Calculated properties

At the r2SCAN+rVV10 level, Rb2TiI6 (Fm-3m) shows a mass per unit volume of 4.54 g/cc, a decomposition energy (negative if stable) of -29 meV per atom and an atomization energy per atom of 2.96 eV atom⁻¹.
At the DFT-PBEsol level, Al3N2Sb (P3m1) shows a mass per unit volume of 4.305 g/cc, an average distance from each atom to its closest neighbor of 2.038 Å, a cell parameter a of 3.096 Å, a unit-cell edge length c of 10.72 Å and a ⟨d⟩ from the Sb site to its 4 NNs of 3.011 Å.
At the DFT (r2SCAN) level, Sr7Co2O11 (I4/mmm) shows a mass per unit volume of 5.33 g/cc, a decomposition energy (negative if stable) of 41 meV per atom, an atomization energy per atom of 5.13 eV atom⁻¹ and a density of states at the Fermi level of 0.32 per eV per atom.
At the DFT (r2SCAN) level, Li2YbPb (Fm-3m) shows a mass per unit volume of 7.82 g/cc, a decomposition energy (negative if stable) of -7 meV per atom, an atomization energy per atom of 2.47 eV atom⁻¹ and a density of states at the Fermi level of 0.14 per eV per atom.
According to DFT-PBE, PbBiO2I (Cmcm) has a mass per unit volume of 8.10 g/cc, a decomposition energy (negative if stable) of -50 meV per atom and an atomization energy per atom of 3.70 eV atom⁻¹.
At the DFT (r2SCAN) level, Li5Pd6Pb6 (R-3) shows a mass per unit volume of 9.75 g/cc, an atomization energy per atom of 3.29 eV atom⁻¹ and a density of states at the Fermi level of 0.31 per eV per atom.
According to rev-vdW-DF2, NaZrS2 (R-3m) has a mass per unit volume of 3.78 g/cc and a density of states at the Fermi level of 0.378 per eV per atom.
At the DFT-PBE level, BaPbTi2O6 (I4mm) shows a mass per unit volume of 6.28 g/cc, a decomposition energy (negative if stable) of 9 meV per atom and an atomization energy per atom of 6.12 eV atom⁻¹.
According to r2SCAN+D4, AsCl5 (arsenic(V) chloride) (R3m) has a mass per unit volume of 2.27 g/cc and a decomposition energy (negative if stable) of 54 meV per atom.
At the DFT (r2SCAN) level, LiTh2AlSi2 (P-6m2) shows a mass per unit volume of 7.16 g/cc, a decomposition energy (negative if stable) of 22 meV per atom, an atomization energy per atom of 4.99 eV atom⁻¹ and a density of states at the Fermi level of 0.27 per eV per atom.
According to DFT (r2SCAN), Li3N (trilithium nitride) (P6/mmm) has a mass per unit volume of 1.33 g/cc, a decomposition energy (negative if stable) of -252 meV per atom and an atomization energy per atom of 2.83 eV atom⁻¹. In the lab, Li3N (P6/mmm) shows a density of 1.27 g/cm³.
According to DFT (r2SCAN), KSi (potassium monosilicide) (P-43n) has a mass per unit volume of 1.78 g/cc, a decomposition energy (negative if stable) of -124 meV per atom and an atomization energy per atom of 2.90 eV atom⁻¹.